Calculated properties

Hf$_{4}$CO (No. 14) / r²SCAN / cell volume V 188.5 Å³ / number of formula units Z 2
PbGe5C2 (P3m1) / rev-vdW-DF2 / conventional cell volume 166.2 Å³ / number of atoms in the cell 8
Cu3O (P-31m) / CHGNet 0.3.0 (machine-learned potential) / unit cell volume (Z = 2) 90.03 Å³
Nb4C2SiGe (P-6m2) / PBEsol / cell volume V 110.8 Å³ / number of formula units Z 1 / volume per atom 13.85 Å³
Ba$_{2}$CaNiPd (No. 12) / r²SCAN / volume of the unit cell 665.6 Å³ / number of atoms in the cell 20
LaAuGe (No. 187) / HSE06 / volume of the unit cell 72.41 Å³ / number of formula units Z 1
chalcopyrite MgSiP2 (I-42d) / PET-OMAD-S (machine-learned potential) / conventional cell volume (Z = 4) 331.4 Å³
CuSnO$_{2}$ (No. 107) / MACE-MPA-0 (machine-learned potential) / volume of the conventional unit cell (8 atoms) 129.6 Å³ / volume per atom 16.20 Å³
BePtSe3 (Pm) / r2SCAN+rVV10 / cell volume 225.2 Å³ / number of formula units Z 2
half-Heusler MnIrSb / r²SCAN / conventional cell volume 229.2 Å³ / number of atoms in the cell 12
LaSH (No. 187) / WC / unit-cell volume 52.99 Å³ / number of atoms in the cell 3
NaBa2SbO (P4/mmm) / r²SCAN / volume of the unit cell 143.4 Å³ / number of atoms in the cell 5
CuHg$_{2}$Be$_{2}$GaTe$_{6}$ (No. 17) / r2SCAN+rVV10 / unit-cell volume (Z = 2) 658.6 Å³
MgSn$_{2}$CoO$_{4}$ (No. 6) / PBEsol / unit cell volume (Z = 1) 112.2 Å³
Rb$_{2}$LiYF$_{6}$ (No. 225) / mBEEF / volume of the conventional unit cell 635.3 Å³ / number of formula units Z 4 / volume per atom 15.88 Å³
SrAg$_{2}$SiSSe$_{3}$ (No. 1) / OFR2 / unit cell volume (Z = 1) 188.7 Å³
Y$_{2}$PdAg (No. 123) / HSE06 / unit cell volume 91.44 Å³ / number of formula units Z 1
RbZn$_{2}$BO$_{3}$Br$_{2}$ (No. 155) / r2SCAN+D4 / unit cell volume (hexagonal axes, 27 atoms) 627.8 Å³
AgZnInTe$_{3}$ (No. 122) / r²SCAN / unit-cell volume (48 atoms) 1543 Å³
W$_{5}$Cr (No. 123) / r2SCAN+rVV10 / conventional cell volume (Z = 1) 90.59 Å³
TiTcO$_{4}$ (No. 12) / r2SCAN+U / volume of the unit cell (Z = 4) 256.3 Å³ / volume per atom 10.68 Å³
Ta$_{5}$C$_{3}$As$_{2}$ (No. 166) / PBEsol / unit-cell volume (hexagonal axes) 397.6 Å³ / number of formula units Z 3
LuTiGe (P4/nmm) / r²SCAN / unit cell volume (Z = 2) 119.3 Å³
Al$_{3}$InSe$_{10}$ (No. 1) / PET-MAD-S 1.6+D3(BJ) (machine-learned potential) / unit cell volume 362.2 Å³ / number of formula units Z 1